Simulation summary

crystal & symmetry & theory & remark & result \\
\hline
LaCoRhPt3 & Imma & HSE06 hybrid DFT & not the ground state & total spin moment 2.82 μB per formula unit \\
rhombohedral KAcTe₂ & R-3m, rhombohedral & DFT (PBEsol) & - & total magnetic moment 0.00 μB/formula unit \\
tetragonal silver iron oxide & I-42d, tetragonal & DFT (PBEsol) & - & total spin moment 0.00 μB/formula unit \\
monoclinic Ag₂Ta₂Se₅ & P2₁/c, monoclinic & r2SCAN+rVV10 & the magnetic order is undecided & net magnetic moment 1.51 μB per formula unit \\
hexagonal Li₃Ta₇O₁₉ & P6₃/m, hexagonal & HSE06 hybrid DFT & - & magnetic moment 0.00 μB per formula unit \\
Pr2Lu3Au4 & P63/mcm & r2SCAN meta-GGA & 4f moments left out & magnetic moment 0.00 μB/formula unit \\
rhombohedral Ca₂YPt₂ & R-3, rhombohedral & r2SCAN meta-GGA & - & total magnetic moment 0.00 μB/formula unit \\
rhombohedral Sn₂TeBr₂ & R-3m, rhombohedral & HSE06+D3 & - & M_tot 0.00 μB per formula unit \\
monoclinic IrNiAg₃Pt₂ & Cm, monoclinic & r2SCAN meta-GGA & another spin order may be lower & net magnetic moment 1.97 μB/formula unit \\
cubic TaIr₃H & Pm-3m, cubic & SCAN & - & net moment 0.00 μB/formula unit \\
antiperovskite Mn₃HgN & - & DFT (PBEsol) & not the ground state & total magnetic moment 7.09 μB per formula unit \\
tetragonal Mg₂Cu₂GeSi & P4/nmm, tetragonal & r2SCAN meta-GGA & - & net magnetic moment 0.00 μB/formula unit \\
LiLaSi & P63/mmc & r2SCAN meta-GGA & - & net magnetic moment 0.00 μB/formula unit \\
monoclinic YSb₃Te₆ & P2₁/m, monoclinic & r2SCAN+rVV10 & - & net moment per formula unit 0.00 μB \\
orthorhombic Sr₅PtC₂S₂ & Cmcm, orthorhombic & r2SCAN meta-GGA & - & total magnetic moment per formula unit 0.00 μ_B \\
tetragonal lutetium oxide chloride & P4/nmm, tetragonal & r2SCAN meta-GGA & - & net magnetic moment 0.00 μB per formula unit \\
trigonal Hf₂AuB₃ & P-3m1, trigonal & r2SCAN meta-GGA & - & magnetic moment per formula unit 0.00 μB \\
Bi2ThO4Cl2 & I4/mmm & HSE06 hybrid DFT & - & net moment per formula unit 0.00 μB \\
orthorhombic AgInOCl₂ & Pmmn, orthorhombic & r2SCAN+rVV10 & - & total magnetic moment per formula unit 0.00 μB \\
CrF2 & P21/c & r2SCAN meta-GGA & other calculations of this phase find no net moment & magnetic moment 4.00 μB/formula unit \\
Gd3Mg2Sb3O14 & R-3m & r2SCAN meta-GGA & - & total magnetic moment 7.00 μB/formula unit \\
triclinic AuIBr & P-1, triclinic & optB86b-vdW & - & net magnetic moment 0.00 μB per formula unit \\
hexagonal Tc₂Be₃Zn & P6₃/mmc, hexagonal & r2SCAN meta-GGA & - & net moment per formula unit 0.00 μB \\
CsCl-type ZrRu & - & HSEsol & - & net magnetic moment 0.00 μB/formula unit \\
tetragonal Mn₄Al₅Bi & P4/nmm, tetragonal & r2SCAN meta-GGA & - & magnetic moment per formula unit 0.00 μB \\
hexagonal mercury(II) sulfide & P6₃/mmc, hexagonal & DFT (PBE) & - & magnetic moment 0.00 μB per formula unit \\
orthorhombic LiPbBr₃ & Pnma, orthorhombic & r2SCAN+rVV10 & - & magnetic moment 0.00 μB/formula unit \\
hexagonal LaMgPt & P-62m, hexagonal & r2SCAN meta-GGA & - & net moment 0.00 μB/formula unit \\
orthorhombic Ca₂Co₂Cu & Immm, orthorhombic & DFT (PBEsol) & another spin order may be lower & total spin moment per formula unit 1.68 μB \\
tetragonal KNaEuNbO₅ & P4/nmm, tetragonal & r2SCAN meta-GGA & - & total magnetic moment 0.00 μB per formula unit \\
orthorhombic WNiIrCo & Ama2, orthorhombic & v2-sregTM & another spin order may be lower & magnetic moment per formula unit 1.05 μB \\
cubic NaPaRu₈P₂₄ & Pm-3, cubic & r2SCAN meta-GGA & - & net magnetic moment 0.00 μB/formula unit \\